formula & symmetry & case & method & Sommerfeld coefficient [mJ/(mol K²)] \\
\hline
Ag2 Nb1 & P6/mmm & shear strain of +1.12% between the [0001] and [1$\bar{1}$00] directions & PBEsol+DMFT & 2.403 \\